r²SCAN+rVV10 run on α-Al(100)/trirutile ZnSb₂O₆(100) (remark: this method failed a lab check: work of separation) finished: work of separation per unit area = 3.49 J m-2
r²SCAN+rVV10 run on trigonal SnS₂(0001)/cubic InAs(100) finished: work of separation per unit area = 0.28 J m-2, shortest interfacial contact distance = 2.90 Å, interfacial dipole shift = 0.45 eV